First-principles data

At the r2SCAN0 level, CaSnF6 [R-3] shows a unit cell volume (hexagonal axes) of 432.7 Å³ and a number of formula units Z of 3.
According to r2SCAN+SOC, CuSiAsTe [R3m, no. 160] has a unit cell volume (hexagonal axes) of 281.3 Å³ and a number of atoms in the cell of 12.
According to r²SCAN, ordered Sr0.2Ba0.8Se0.8S0.2 [Immm, no. 71] has a unit cell volume of 697.5 Å³ and a number of atoms in the cell of 20.
At the rev-vdW-DF2 level, MoTlOCl4 [C2, no. 5] shows a unit cell volume of 331.7 Å³, a number of atoms in the cell of 14 and a volume per atom of 23.69 Å³.
According to HSE, La8Sb3As2S3 [C2/m, no. 12] has a unit cell volume of 960.7 Å³ and a number of formula units Z of 2.
At the r2SCAN+rVV10 level, CsPS2F2 [Amm2, no. 38] shows a unit cell volume (Z = 2) of 307.6 Å³.
At the r²SCAN level, ordered Ge0.5Sn0.5S0.5Se0.5 [Cm, no. 8] (remark: doubtful: it relaxed to a cell whose proportions differ from the given one's by over 8%) shows a unit cell volume of 409.6 Å³ and a number of atoms in the cell of 16.
According to PET-OMAD-S (machine-learned potential), β-tin Si [I41/amd, no. 141] has a unit cell volume of 60.18 Å³, a number of atoms in the cell of 4 and a volume per atom of 15.04 Å³.
At the PET-OMAD-S (machine-learned potential) level, Ca2Rh2Zn [Immm, no. 71] shows a unit cell volume (10 atoms) of 196.6 Å³.
At the GGA-PBEsol level, Hg3ZnSeTe3 [Pm] shows a unit cell volume (8 atoms) of 250.6 Å³.
According to r²SCAN, Nd2V2O4(SeO3)4·H2O [C2/c] has a unit cell volume of 1441 Å³ and a number of atoms in the cell of 108.
At the r2SCAN+rVV10 level, Cs2HgS [Fm-3m, no. 225] shows a unit cell volume of 576.6 Å³ and a number of atoms in the cell of 16.
According to EAM (force field), CoCuAl2 [Fm-3m, no. 225] has a unit cell volume of 213.5 Å³, a number of atoms in the cell of 16 and a volume per atom of 13.34 Å³.
According to r2SCAN+rVV10, CdS2O3·2H2O [P21/c, no. 14] has a unit cell volume (48 atoms) of 544.3 Å³ and a volume per atom of 11.34 Å³.
At the HSE level, BaMg2Sb2 [I4/mmm] shows a unit cell volume of 307.0 Å³ and a number of atoms in the cell of 10.
According to r²SCAN, ordered MgAl0.5Ga1.5O4 [R-3m, no. 166] has a unit cell volume (hexagonal axes) of 426.5 Å³ and a number of atoms in the cell of 42.
At the r²SCAN level, Ag4Ge2S4TeSe [Cm, no. 8] shows a unit cell volume of 584.1 Å³ and a number of formula units Z of 2.
At the HSE level, Cs2SiF6 [Fm-3m, no. 225] shows a unit cell volume of 731.1 Å³ and a number of atoms in the cell of 36.
At the r²SCAN level, Sc5Ge4 [Pnma] shows a unit cell volume (Z = 4) of 713.2 Å³.
At the r²SCAN level, Ba2YAuO6 [Fm-3m, no. 225] shows a unit cell volume (Z = 4) of 590.0 Å³.
At the r2SCAN+rVV10 level, K2Mn3S4 [Ibam, no. 72] shows a unit cell volume of 819.7 Å³ and a number of atoms in the cell of 36.
According to GGA-PBEsol, HfMo2Si6 [C222] has a unit cell volume of 252.4 Å³ and a number of formula units Z of 2.
At the PBEsol0 level, KRb3Mg4Bi4 [I4mm, no. 107] shows a unit cell volume of 822.7 Å³, a number of formula units Z of 2 and a volume per atom of 34.28 Å³.
At the r2SCAN+rVV10 level, TlIn5GaO9F3 [P1] shows a unit cell volume of 233.5 Å³ and a number of formula units Z of 1.
At the r²SCAN level, perovskite CaMoO3 shows a unit cell volume of 236.8 Å³, a number of formula units Z of 4 and a volume per atom of 11.84 Å³.
At the HSE level, WIrO4 [Cmmm] shows a unit cell volume (Z = 2) of 130.9 Å³.
According to rVV10, MnPtO4 [P-1, no. 2] has a unit cell volume (6 atoms) of 68.49 Å³.
At the r²SCAN level, CaZn2La [Fm-3m, no. 225] shows a unit cell volume of 407.1 Å³ and a number of atoms in the cell of 16.
According to r2SCAN+rVV10, TlGeCl2F [P21/m, no. 11] has a unit cell volume of 275.1 Å³ and a number of atoms in the cell of 10.
At the MACE-MPA-0 (machine-learned potential) level, HfZrCN [Cm] shows a unit cell volume (Z = 2) of 99.56 Å³.
According to DFT-LDA, NbCo [P-6m2] has a unit cell volume of 27.39 Å³ and a number of atoms in the cell of 2.
According to r²SCAN, CaAlO(BO3) [Ccc2, no. 37] has a unit cell volume (56 atoms) of 722.4 Å³.